Computed values

monoclinic N4 Nd1 Pm2 Pr1 (space group P2/m, #10) was studied in r2SCAN (remark: 4f levels left out), where its energy above hull equals 3 meV/atom and its density equals 7.70 g/cm³.